First-principles data

## HfZr2Ni4Bi2Sb2 (I-42m, No. 121), 300 K
r2SCAN meta-GGA results
cutoff frequency for 50% of the phonon heat transport: 43 cm⁻¹
cutoff frequency for 90% of the phonon heat transport: 115 cm⁻¹

## hexagonal BaZrSe3
r2SCAN+rVV10 results
remark: elastically unstable
second-order elastic constant C11: 79.6 GPa
second-order elastic constant C12: 30.9 GPa
second-order elastic constant C13: 14.3 GPa
second-order elastic constant C33: 102 GPa
second-order elastic constant C44: -13.5 GPa

## BaPdIrO6 (P312, No. 149)
r2SCAN and HSE06 results
highest thickness-shear piezoelectric coupling K²: 1.0 %
maximum clamped-film piezoelectric constant e_31,f: 0.34 C/m2
highest piezoelectric harvester figure of merit: 0.85 GPa

## NdNiB5O10 (P2_1/c, No. 14)
r2SCAN+U results
mean Ni spin magnetic moment including the spin polarization it induces: 2 μ_B

## HfTaNb (P3m1, No. 156)
HSE06 hybrid DFT results
remark: doubtful: it includes the strain energy of another functional's geometry
formation energy per atom: 0.07 eV atom⁻¹

## Cs2TaF7 (C2/c)
HSE06 hybrid DFT results
computed E_gap: 7.73 eV

## KIn3Cl6 (P21/c)
r2SCAN+rVV10 results
computed E_gap: 2.96 eV

## TaMn4Ir (F-43m, No. 216)
r2SCAN meta-GGA results
mean Mn spin magnetic moment including the spin polarization it induces: 2.85 μ_B

## RaAl2Se4 (I422, No. 97)
r2SCAN+rVV10 results
V_zz(Se): -13.4 ×10²¹ V/m²
quadrupole asymmetry parameter for selenium: 0.35

## CeCrSbO6 (P-31c, No. 163)
r2SCAN+U results
distance to the convex hull: 40 meV/atom
ρ_calc: 6.04 g/cm^3

## TiSn9O20 (C2/m, No. 12)
r2SCAN meta-GGA results
K_0: 210 GPa

## ReW3S7Te (P3m1, No. 156)
DFT-LDA results
magnetic moment: 0.00 μB/atom

## ε-Ti2N, 300 K
r2SCAN meta-GGA results
cutoff frequency for 50% of the phonon heat transport: 158 cm⁻¹
cutoff frequency for 90% of the phonon heat transport: 234 cm⁻¹

## Ir3Ru2 (I4/mmm, No. 139)
PET-OMat-S (machine-learned potential) results
formation energy per atom: -0.03 eV atom⁻¹

## largely disordered CdW on a-HfSiO4, with 4.5 interfacial O atoms per nm²
r2SCAN meta-GGA results
remark: a learned potential made the glass; this method failed its lab check
WF_eff: 4.486 eV

## CaTeF6 (C2/m, No. 12)
r2SCAN meta-GGA results
distance to the convex hull: 104 meV/atom
cohesive energy: 4.09 eV atom⁻¹
ρ_calc: 3.00 g/cm^3
ΔE_f with SOC: -2.871 eV atom⁻¹

## LuMoO4 (C2/c, No. 15), 600 K
r2SCAN+U results
lattice thermal conductivity κ_L in the a direction: 3.5 W/m-K
lattice thermal conductivity along [010]: 2.7 W/m-K
lattice thermal conductivity along the c axis: 3.4 W/m-K

## orthorhombic perovskite NaSbO3
r2SCAN meta-GGA results
V_zz(Na): -0.84 ×10²¹ V/m²
quadrupole asymmetry parameter for sodium: 0.38
absolute value of the nuclear quadrupole coupling constant of sodium: 2.10 MHz
highest ν_NQR(Na): 1.08 MHz
V_zz(Sb): -1.29 ×10²¹ V/m²
quadrupole asymmetry parameter for antimony: 0.90

## ordered K0.5Li0.5PuTe2 (Cmcm, No. 63)
r2SCAN+rVV10 results
V_zz(K): 0.74 ×10²¹ V/m²
quadrupole asymmetry parameter for potassium: 0.28
absolute value of the nuclear quadrupole coupling constant of potassium: 1.08 MHz
highest ν_NQR(K): 0.550 MHz
V_zz(Li): -0.046 ×10²¹ V/m²
quadrupole asymmetry parameter for lithium: 0.64

## LaFe3O4 (Pm-3n, No. 223)
HSE06 hybrid DFT results
computed E_gap: 0.00 eV

## Sc3Hf5N8 (R-3m, No. 166)
r2SCAN meta-GGA results
luminous transmittance T_lum for a 10 nm thin film: 83 %
hyperbolic bandwidth: 0.00 eV
average interband ε₂ between 800 and 2500 nm: 5.1

## zinc-blende InP (F-43m, No. 216), C_P-P_In complex
HSE06 hybrid DFT results
binding energy (C_P^-1 + P_In^+2 -> (C_P–P_In)^+1, positive if bound): 0.92 eV
binding energy (C_P^-1 + P_In^+1 -> (C_P–P_In)^0, positive if bound): 0.62 eV
binding energy (C_P^-1 + P_In^0 -> (C_P–P_In)^-1, positive if bound): 0.39 eV

## AuSb2As (R-3m, No. 166)
r2SCAN meta-GGA results
closest Au–Sb contact distance: 2.84 angstrom
closest Sb–As contact distance: 2.90 angstrom

## Ti3AuAl2 (Cmmm, No. 65), (0 0 1)-oriented surface, terminated by AuAl2 over 3 Ti
r2SCAN meta-GGA results
work function φ: 4.57 eV